Calculated properties

Crystal  Space group  Case  Method  Remark  Result
WMoSe2S2  P-6m2  Re on W's site  r2SCAN+rVV10 with HSE06 band edges  -  luminescence band width at 300 K for capture of a hole by the defect with charge 0 0.24 eV
Mg2IrZn3  R-3m  -  DFT-r2SCAN  -  magnitude of C<sub>Q</sub>(Zn) 31.9 MHz; highest nuclear quadrupole resonance frequency of zinc 9.53 MHz
As(0001)–GeSe monolayer interface  -  -  r2SCAN+rVV10 with HSE06 band edges  this method failed a lab check: a barrier's change between two contacts, against spectra  n-type Schottky barrier height 1.182 eV; p-type Schottky barrier height 0.688 eV
YSbTe  Pnma  -  r2SCAN+rVV10  -  bandgap pressure coefficient α<sub>P</sub> -29.0 meV/GPa; computed volume deformation potential of the band gap a<sub>V</sub> 1.88 eV; computed direct band gap deformation potential ∂E<sub>g</sub>,dir/∂ln V 1.34 eV; hydrostatic bulk modulus 64.7 GPa
Mg2Ni2Ga  Immm  -  DFT-r2SCAN  -  dip position in the reflection spectrum 400 nm; dip reflectivity R<sub>dip</sub> 44 %
BiRb<sub>2</sub>Cs  Fm-3m  -  DFT-HSE06  -  ΔH<sub>f</sub> -0.39 eV atom⁻¹
Sr2Ca2Mg2AsP3  Cm  -  r2SCAN+D3(BJ)  -  cell volume per atom 24.7 A^3/atom
Mg2CdO3  P-3m1  Li on Mg's site  r2SCAN with HSE06 band edges  further charges may be stable  emission FWHM at 300 K for electron capture in charge state 0 0.64 eV
Al<sub>8</sub>Si  I4/mmm  (3 0 1) face, Al<sub>8</sub>Si-terminated, with Al<sub>8</sub>Si beneath  DFT-r2SCAN  -  Δz of surface Al (positive away from the slab center) 0.08 Å; Δz of surface Si (positive away from the slab center) -0.02 Å
AuAsO3  C2/m  at 600 K  DFT-r2SCAN  -  frequency below which phonons contribute 50% of κ<sub>L</sub> in 100 nm grains 95 1/cm; frequency below which phonons contribute 90% of κ<sub>L</sub> in 100 nm grains 305 1/cm
CaSiO<sub>3</sub>-walstromite  -  Cl substitutional on O (Cl<sub>O</sub>), Wyckoff position 2i (0.41, 0.38, 0.41)  r2SCAN with HSE06 band edges  -  (+/-) transition level above the valence band 4.70 eV; (+/-) transition level below the conduction band 1.89 eV
Al<sub>11</sub>Cr<sub>4</sub>  P-1  under 12 GPa pressure  DFT-r2SCAN  doubtful: the cells may differ in a second way, such as a distortion that only some of them made, so their differences needn't come from the stated change  cell parameter a 4.818 Å; lattice constant b 4.974 Å; c-axis length 8.676 Å; mass density 4.244 g cm⁻³; average nearest-neighbour interatomic distance 2.441 Å; d<sub>min</sub>(Cr–first shell) 2.380 Å
B7As3Bi4  R3m  -  PET-OMAD-S (machine-learned potential)  -  ΔH<sub>f</sub> 0.56 eV atom⁻¹
IrCr  Cmmm  -  DFT-r2SCAN  -  ħω_p (intraband, unscreened) 3.63 eV; minimum unscreened plasma energy over polarizations 2.64 eV; first (lowest) plasmon energy 12.20 eV; fraction of incident sunlight absorbed by an opaque specimen 40 %; visible light transmittance of a 10 nm film 12 %; width of the energy range where the principal components of Re ε differ in sign 0.00 eV
BaGeO<sub>3</sub>  P-1  -  DFT-r2SCAN  -  compression modulus 50 GPa
Ni<sub>5</sub>Mg<sub>3</sub>O<sub>8</sub>  R-3m  at 600 kelvin  r2SCAN+U  -  lattice thermal conductivity 9.9 W/m·K; isotope-pure lattice thermal conductivity (LTC) 10 W/m·K; lattice thermal conductivity of a polycrystal with 100 nm grains 6.7 W/m·K; lattice component of thermal diffusivity 2.3 mm²/s; constant-volume heat capacity 4.20 MJ/(m³ K); anharmonic linewidth/frequency (heat-capacity-weighted, %) 3.0
Pb<sub>3</sub>Zr<sub>5</sub>O  P6<sub>3</sub>/mcm  -  DFT-r2SCAN  -  CIELAB lightness L* 74; a* 1; b* value -1; CIELAB chroma 2
Dy4BIBr4  C2/m  -  DFT-HSE06  4f levels left out  computed VBM–CBM gap 0.00 eV
NiZr<sub>4</sub>Si<sub>4</sub>  C2/m  -  DFT-r2SCAN  -  stiffness matrix element C<sub>44</sub> 131 GPa; stiffness matrix element C<sub>55</sub> 96.2 GPa; stiffness matrix element C<sub>66</sub> 99.6 GPa; stiffness matrix element C<sub>15</sub> -5.1 GPa; stiffness matrix element C<sub>25</sub> -1.2 GPa; stiffness matrix element C<sub>35</sub> 13.6 GPa
Al<sub>7</sub>P<sub>5</sub>As<sub>2</sub>  R3m  -  DFT-PBEsol  -  static ε<sub>r</sub> 10.8
Cs2TiSe3  Cmcm  -  DFT-HSE06  -  cell parameter a 13.12 Å; lattice constant b 9.463 Å; c-axis length 6.871 Å; mass density 4.285 g cm⁻³; average nearest-neighbour interatomic distance 2.835 Å; d<sub>min</sub>(Se–first shell) 2.345 Å
AuSeO<sub>3</sub>  P-1  -  DFT-r2SCAN  -  net magnetic moment μ 0.00 μ_B/atom
inverse spinel Ga<sub>2</sub>NiO<sub>4</sub>  Imma  (0 1 1) face, terminated by half a plane of Ni<sub>2</sub>Ga, with O beneath  r2SCAN+U  -  isotropic surface stress f (tensile positive) -5.8 N/m
ordered Ba<sub>0.2</sub>Ca<sub>0.8</sub>Se  C2/m  -  r2SCAN+rVV10  -  frequency of the highest phonon mode 254 1/cm; maximum ω<sub>LO</sub>(Γ) 254 1/cm; average phonon frequency 140 1/cm; T<sub>D</sub> derived from the average phonon frequency 269 K; width of the widest forbidden frequency range between phonon bands 0 1/cm; zero-point vibrational energy 26.1 meV per atom